DFT results

| Crystal | Symmetry | Theory | Cohesive energy E_coh from ACFDT-RPA [eV per atom] | Formation energy in the random phase approximation [eV per atom] |
|---|---|---|---|---|
| barium copper sulfide (Ba2CuS3) | Immm, orthorhombic | the RPA on formation and cohesion (on r²SCAN's orbitals) | 4.17 | -1.66 |